Calculated properties

Heusler Rh2CuSn [Fm-3m] by r2SCAN → Tc assuming an effective Coulomb repulsion μ* of 0.10 0.00 K, Tc assuming an effective Coulomb repulsion μ* of 0.16 0.00 K
Rh2B [Pnma] by r2SCAN → Tc assuming an effective Coulomb repulsion μ* of 0.10 2.9 K, Tc assuming an effective Coulomb repulsion μ* of 0.16 1.1 K
Al6AuSr [P4/mmm] by r2SCAN → Tc assuming an effective Coulomb repulsion μ* of 0.10 0.00 K, Tc assuming an effective Coulomb repulsion μ* of 0.16 0.00 K